PET-MAD-S 1.6 (machine-learned potential) gives monoclinic GaAl₂NAs₂ [Cm, #8] a unit cell volume of 224.8 Å³, a number of formula units Z of 2 and a volume per atom of 18.73 Å³.
SevenNet-0+D3(BJ) (machine-learned potential) predicts that monoclinic In₂Ga₂Se₃Te [Cm, #8] has a conventional cell volume of 455.7 Å³ and a number of formula units Z of 2.